Na₂HOCl (space group No. 11) by PBEsol -> cell volume (10 atoms) 150.4 Å³
CrB-type ScSi by r2SCAN -> cell volume 144.7 Å³, number of atoms in the cell 8
PbTaNO₂ (space group No. 99) by SevenNet-l3i5 (machine-learned potential) -> unit cell volume (Z = 1) 71.35 Å³
CaAu3Al2 (space group P6/mmm) by PET-OMAD-S (machine-learned potential) -> cell volume 114.6 Å³, number of formula units Z 1
Pb₂Sn₂Se₂TeS (space group No. 8) by PET-OMAD-S (machine-learned potential) -> unit-cell volume 445.1 Å³, number of formula units Z 2, volume per atom 27.82 Å³
Sc₂AgAu₂ (space group No. 127) by r2SCAN -> unit cell volume (10 atoms) 197.1 Å³
H₃OCl (space group No. 160) by LDA (remark: doubtful: it relaxed to a cell whose proportions differ from the given one's by over 8%) -> volume of the unit cell (hexagonal axes) 148.6 Å³, number of formula units Z 3
Ba2AlTaO6 (space group P4/mmm) by PBEsol -> conventional cell volume (10 atoms) 128.0 Å³, volume per atom 12.80 Å³